First-principles data

According to r2SCAN, CoIrP [F-43m, No. 216] has a density of states at the Fermi level with spin-orbit coupling of 0.35 per eV per atom and a cohesive energy including spin-orbit coupling of 5.26 eV per atom.

At the r2SCAN level, Fe2NiIr3 [Cmmm] shows a density of states at the Fermi level with spin-orbit coupling of 0.57 per eV per atom and a cohesive energy including spin-orbit coupling of 5.59 eV per atom.

According to r2SCAN, FeTa3 [P21/m, No. 11] has a density of states at the Fermi level with spin-orbit coupling of 0.60 per eV per atom and a cohesive energy including spin-orbit coupling of 6.74 eV per atom.

According to r2SCAN, Au2PtY3 [P4/mmm, No. 123] has a density of states at the Fermi level with spin-orbit coupling of 0.56 per eV per atom.

According to r2SCAN, Ti4Sn2CP [P-3m1] has a density of states at the Fermi level with spin-orbit coupling of 0.53 per eV per atom.

At the r2SCAN+rVV10 level, CaTe6Y5 [C2/m, No. 12] shows a density of states at the Fermi level with spin-orbit coupling of 0.47 per eV per atom.

According to r2SCAN, BaPt2InSn [P21/m] has a density of states at the Fermi level with spin-orbit coupling of 0.56 per eV per atom.

At the r2SCAN level, Au2InPd [F-43m, No. 216] shows a density of states at the Fermi level with spin-orbit coupling of 0.32 per eV per atom.

At the r2SCAN level, Au2Ga8Ni3 [Cmmm, No. 65] shows a density of states at the Fermi level with spin-orbit coupling of 0.33 per eV per atom.

According to r2SCAN, Ta5Ge3 [I4/mcm] has a density of states at the Fermi level with spin-orbit coupling of 0.38 per eV per atom.

At the r2SCAN level, PdAuSn4 [P21/c] shows a density of states at the Fermi level with spin-orbit coupling of 0.40 per eV per atom.

According to r2SCAN, Ga5Ta2 [P4/mbm, No. 127] has a density of states at the Fermi level with spin-orbit coupling of 0.35 per eV per atom.

At the r2SCAN level, AlMn2W [P4/mmm, No. 123] shows a density of states at the Fermi level with spin-orbit coupling of 0.46 per eV per atom and a cohesive energy including spin-orbit coupling of 4.47 eV per atom.

At the r2SCAN level, ZrFeIr [Imma] shows a density of states at the Fermi level with spin-orbit coupling of 0.58 per eV per atom and a cohesive energy including spin-orbit coupling of 6.16 eV per atom.

According to r2SCAN, Ta3V2Ge3 [P63/mcm] has a density of states at the Fermi level with spin-orbit coupling of 0.61 per eV per atom.

At the r2SCAN level, Ca2Ni3Sn5 [Cmc21, No. 36] shows a density of states at the Fermi level with spin-orbit coupling of 0.29 per eV per atom.